Computed values

According to r²SCAN+rVV10, trigonal WOSe [P3m1] has a formation energy from the elements of -1.14 eV per atom.
At the GGA-PBEsol level, tetragonal FeTi2Si2 [P4/mbm] shows a formation energy from the elements of -0.76 eV per atom.
At the r2SCAN meta-GGA level, tetragonal Ba3Sr4In [P4/mmm] shows a formation energy from the elements of -0.15 eV per atom.
At the r2SCAN meta-GGA level, tetragonal Hf2Pd3Cu [P4mm] shows a formation energy from the elements of -0.70 eV per atom.
At the r²SCAN+rVV10 level, orthorhombic CsBa2US5 [Immm] shows a formation energy from the elements of -2.03 eV per atom.
According to GGA-PBEsol, orthorhombic CoIrNiAl [Pmmm] has a formation energy from the elements of -0.33 eV per atom.
At the DFT-LDA level, orthorhombic Hf2Ni8AgHg [Pmn2_1] (superlattice, 2/2 stacking) (remark: doubtful: it includes the strain energy of another functional's geometry) shows a formation energy from the elements of -0.40 eV per atom.
As measured, NaTl (Fd-3m) has a formation enthalpy of -9 kcal/mol (298 K). According to r2SCAN meta-GGA, NaTl [Fd-3m] has a formation energy from the elements of -0.17 eV per atom.
At the r2SCAN meta-GGA level, tetragonal Nb14MoZn [P4/mmm] shows a formation energy from the elements of -0.01 eV per atom.
According to r2SCAN meta-GGA, Hf2Zr3Zn3 [Immm] has a formation energy from the elements of -0.20 eV per atom.
According to r2SCAN meta-GGA, hexagonal LaY2Mg6 [P6/mmm] has a formation energy from the elements of -0.09 eV per atom.
At the r²SCAN+D3(BJ)-ATM level, an isolated sheet of monoclinic GaBNP [C2/m] (thickness 1 layer) shows a formation energy from the elements of -0.32 eV per atom.
According to GGA-PBEsol, orthorhombic Y6HgIn5 [Cmmm] has a formation energy from the elements of -0.57 eV per atom.
At the r2SCAN meta-GGA level, monoclinic Y2MgIr2 [C2/c] shows a formation energy from the elements of -0.77 eV per atom.
At the r2SCAN meta-GGA level, orthorhombic Mn3Al5 [Cmmm] shows a formation energy from the elements of -0.28 eV per atom.
At the DFT-LDA level, WPdNi4 [F-43m] shows a formation energy from the elements of -0.12 eV per atom.
According to r²SCAN+U, trigonal Al4Cr2O9 [P-3c1] has a formation energy from the elements of -3.04 eV per atom.
According to DFT-LDA, rhombohedral TlCu2InCl6 [R-3] has a formation energy from the elements of -0.93 eV per atom.
According to r2SCAN meta-GGA, orthorhombic Ta2NbB2 [Cmmm] has a formation energy from the elements of -0.73 eV per atom.
At the WC level, rhombohedral NiCN2 (nickel carbodiimide) [R-3m] (remark: doubtful: it includes the strain energy of another functional's geometry) shows a formation energy from the elements of 0.17 eV per atom.
According to PET-OMat-S (machine-learned potential), monoclinic W2VSe6 [C2/m] (remark: doubtful: it includes the strain energy of another functional's geometry) has a formation energy from the elements of -0.49 eV per atom.
According to r2SCAN meta-GGA, orthorhombic LaCu4Ga [Cmmm] has a formation energy from the elements of -0.27 eV per atom.
At the r²SCAN+rVV10 level, orthorhombic Ca3Se2S [Immm] shows a formation energy from the elements of -2.38 eV per atom.
According to r2SCAN meta-GGA, tetragonal YScInGa [P4mm] has a formation energy from the elements of -0.58 eV per atom.
According to r²SCAN+SOC, rhombohedral ordered In0.25Ga0.75P0.5Sb0.5 [R3m] has a formation energy from the elements of -0.24 eV per atom.
At the rev-vdW-DF2 level, monoclinic Sn3S4Se2 [C2/m] shows a formation energy from the elements of -0.39 eV per atom.
According to r2SCAN meta-GGA, cubic AgPd2Se4 [Fd-3m] has a formation energy from the elements of -0.27 eV per atom.
At the GGA-PBEsol level, trigonal ordered Rb0.5K0.5Se0.5S0.5 [P3m1] shows a formation energy from the elements of -0.92 eV per atom.
At the r2SCAN meta-GGA level, monoclinic Y4PdAl [C2/c] shows a formation energy from the elements of -0.39 eV per atom.
At the r2SCAN meta-GGA level, tetragonal ScPtAu2 [P4/mmm] shows a formation energy from the elements of -0.69 eV per atom.
According to r2SCAN meta-GGA, V12CoSn3 [Pmmm] has a formation energy from the elements of -0.09 eV per atom.
According to GGA-PBEsol, BaNbRhAs2 [I-4m2] has a formation energy from the elements of -0.81 eV per atom.